DFT results

AlCu2MnSe4 (I-4), at 300 K; r²SCAN; phonon frequency below which 50% of the heat is carried for a grain size of 100 nm 47 1/cm; phonon frequency below which 90% of the heat is carried for a grain size of 100 nm 106 1/cm
BrClSn (Pnma); an optimally tuned hybrid (PBE-based); tuned fraction of short-range exact exchange 37.5 %; quadratic spread of the Wannier function used to tune the functional 1.96 Å²
B2 VTc(110)/tetragonal GeO2(100) interface; r²SCAN+rVV10 with HSE06 band edges (remark: this method failed a lab check: a barrier's change between two metals on one substrate); n-type Schottky barrier height -0.00793 eV; p-type Schottky barrier height 3.76 eV
MnO24P6Ti4(0001) surface (R-3), Ti-terminated, with 3 O beneath, from the bulk band edges; r²SCAN+U; surface ionization potential (IP) 8.29 eV
Sr9CaSi6 (I4/m); r²SCAN; elastic shear modulus 24.7 GPa; E 59.9 GPa; transverse contraction ratio 0.21; mass density 3.25 g/cm^3; inverse volume compressibility 34.7 GPa; universal anisotropy index A^U 0.27
PdZnZr6 (I4/mmm); r²SCAN; K_0 108 GPa
CoI6Sn2 (C2/m); PBEsol+DMFT; largest persistent d-electron local moment in the paramagnet 1.918 Bohr magnetons; largest equal-time local magnetic moment of any d shell 1.962 Bohr magnetons
Al4Ga7Zn (P-1); r²SCAN; cell volume per atom 16.7 A^3/atom